Computed values

Calculations on C8H7SbS2 (P21) with r²SCAN+D3(BJ) yield a d_avg (S site to first-shell neighbours) of 1.628 Å.